DFT results

1. SnAg<sub>2</sub>EuSe<sub>4</sub> (I222, no. 23): r2SCAN+rVV10 net moment 0.0 μB per atom
2. InAu<sub>3</sub>Ba<sub>2</sub>Sb<sub>4</sub> (P-4m2, no. 115): r2SCAN+rVV10 volume 28 Å³ per atom
3. NaGdZn6V16O48 (C2): hybrid DFT (HSE06) calculated band gap 3.8 eV
4. ScPdGe (P-6m2): DFT (r2SCAN) interband ε2 (0.5 eV) 15, interband ε2 (0.75 eV) 6.2, interband ε2 (1 eV) 20, interband ε2 (1.25 eV) 20, interband ε2 (1.5 eV) 19, interband ε2 (2 eV) 24
5. AgMnAs2O7 (C2): GW (G0W0 from r2SCAN) quasiparticle weight at valence top 0.67, quasiparticle weight at conduction bottom 0.66
6. LiMgPdSn-type CoFeCrGe: DFT (PBEsol) energy of formation -0.1 eV per atom
7. Mo<sub>3</sub>S<sub>7</sub>Cl<sub>4</sub> (P2<sub>1</sub>/c, no. 14): r2SCAN+rVV10 nearest neighbours (S–S) 2.02 Å, nearest neighbours (Mo–S) 2.34 Å, nearest neighbours (Mo–Cl) 2.45 Å
8. 3R-MoSe<sub>2</sub> (R3m, no. 160): r2SCAN+SOC valence spin splitting 0.00 meV, conduction spin splitting 31 meV